Computed values

Compound & Space group & Functional & DOS(EF) [per eV per atom] \\
\hline
orthorhombic LaCoSi₃ & Cmmm, orthorhombic & DFT (r2SCAN) & 0.45 \\